Calculated properties

Within r2SCAN, BaSn2O3 (C2) is found to have a unit cell volume of 511.2 Å³ and a number of formula units Z of 4.